Calculated properties

At the HSE level, wurtzite CdSe (P63mc) ([0001]–[11-20] shear strain: +6.75%) shows a calculated band-gap energy of 1.41 eV. Experimentally, unstrained CdSe (hexagonal, P63mc) has a band gap of 1.8 eV. At the r²SCAN level, the MgTiO2(10-11) surface (R-3m) (remark: perhaps lowered by a distortion) shows a surface energy of 1.27 J m-2. According to r²SCAN, LaZrZn4 (P6/mmm) has a 3d orbital population per Zn atom (occupied states) of 9.9 and a Zn 3d-band center vs. E_F (occupied states) of -7.20 eV. At the r²SCAN+rVV10 level, Mg2SnBr6 (P-31m) shows a principal component of the electric field gradient at the bromine site of -5.12 ×10²¹ V/m², a Br quadrupolar asymmetry parameter η_Q of 0.00, an unsigned quadrupole coupling constant (QCC) of Br of 38.2 MHz and a highest-frequency Br NQR line of 19.1 MHz. At the r²SCAN level, Y2Pt3ZnSi4 (P-4m2) shows a bulk modulus B of 151 GPa. According to GGA-PBEsol, RbNa2CuSe2 (I4mm) has an atomic volume of 30.1 A^3/atom. According to HSE06 + SOC, Ba2Bi2S5 (C2/m) has an intrinsic thermopower at 900 K of 132 μV K⁻¹. According to r²SCAN, Fr2LiIr(CN)6 (Fm-3m) has a bulk modulus B of 28 GPa.